r2SCAN+rVV10 gives Na₄Ac₃ScS₈ [R-3m] a nearest neighbours (Sc–S) of 2.70 Å, a nearest neighbours (Na–S) of 2.92 Å and a nearest neighbours (Ac–S) of 2.94 Å.

r2SCAN+U+rVV10 predicts that MnGa₂Cl₈ [Pc] has a nearest neighbours (Ga–Cl) of 2.11 Å and a nearest neighbours (Mn–Cl) of 2.52 Å.

DFT (r2SCAN) gives Sc₅IrAg₄ [P4/mmm] a nearest neighbours (Sc–Ir) of 2.81 Å and a nearest neighbours (Sc–Ag) of 2.94 Å.

DFT (r2SCAN) gives Ni₂CoAl [I4/mmm] a nearest neighbours (Ni–Al) of 2.49 Å and a nearest neighbours (Ni–Co) of 2.49 Å.

DFT (r2SCAN) gives Ca₃Rh₄Sn₄ [I-43m] a nearest neighbours (Rh–Sn) of 2.51 Å and a nearest neighbours (Ca–Sn) of 3.28 Å.

r2SCAN+rVV10 gives Cs₂NaAuBr₆ [I4/mmm] a nearest neighbours (Au–Br) of 2.45 Å, a nearest neighbours (Na–Br) of 2.71 Å and a nearest neighbours (Cs–Br) of 3.80 Å.

DFT (r2SCAN) gives La₂Co₂Al [Cmmm] a nearest neighbours (Co–Co) of 2.26 Å, a nearest neighbours (Co–Al) of 2.82 Å and a nearest neighbours (La–Co) of 3.07 Å.

DFT (r2SCAN) predicts that RbZn4Sb3O12 [R3] has a nearest neighbours (Sb–O) of 1.94 Å, a nearest neighbours (Zn–O) of 1.94 Å and a nearest neighbours (Rb–O) of 2.78 Å.